Simulation summary

1. NbBiO$_{5}$ (P4/n): r2SCAN+rVV10 volume of the unit cell (Z = 2) 188.0 Å³